With HSE, we obtain for tetragonal Al5N4Sb (space group I-4m2, no. 119) a unit-cell volume (Z = 2) of 269.2 Å³ and a volume per atom of 13.46 Å³.